First-principles data

formula  space group  theory  remark  result
antiperovskite Ti<sub>3</sub>AlN  -  WC  -  unit cell volume 68.44 Å³; number of formula units Z 1
HfTi2SiO8  Immm  r2SCAN  -  unit-cell volume (Z = 2) 245.9 Å³
TiSiCSn  R3m  TM  -  unit cell volume (hexagonal axes, Z = 3) 206.3 Å³
LiScZrTe4  P3m1  r²SCAN+D4  -  volume of the unit cell (Z = 1) 195.2 Å³
Si<sub>5</sub>C  Imm2  HSE06  -  volume of the unit cell (12 atoms) 195.0 Å³; volume per atom 16.25 Å³
HfIn2Ga  I4/mmm  r2SCAN  -  conventional cell volume (Z = 2) 162.2 Å³; volume per atom 20.27 Å³
Ba<sub>2</sub>TbNbO<sub>6</sub>  I4/m  r²SCANh  -  cell volume V 302.2 Å³; number of atoms in the cell 20; volume per atom 15.11 Å³
ZrVS2Se2  Pm  PBE+D3(BJ)  -  unit cell volume (Z = 1) 121.0 Å³
NaBC<sub>4</sub>N<sub>4</sub>  Fd-3m  r2SCAN  -  cell volume V 1638 Å³; number of formula units Z 8
W<sub>3</sub>MoSe<sub>8</sub>  P-6m2  rVV10  -  unit cell volume 256.4 Å³; number of formula units Z 1; volume per atom 21.37 Å³
MnNiSi  P6<sub>3</sub>/mmc  r2SCAN  doubtful  volume of the unit cell 71.98 Å³; number of atoms in the cell 6; volume per atom 12.00 Å³
ordered Ga<sub>0.5</sub>In<sub>1.5</sub>O<sub>3</sub>  R3  PBEsol  -  unit-cell volume (hexagonal axes) 358.4 Å³; number of atoms in the cell 30